With r2SCAN+rVV10, we obtain for Rb3VO3S in No. 161 a mean electron effective mass of 7.40 m_e.